Computed values

With DFT-PBEsol, we obtain for LiAuPbN2 in P-4m2 a unit-cell volume of 74.07 Å³, a number of formula units Z of 1 and a volume per atom of 14.81 Å³.

Calculations on Mo3TeS2Se3 in Cm with DFT (LDA) yield a unit-cell volume of 355.3 Å³, a number of formula units Z of 2 and a volume per atom of 19.74 Å³.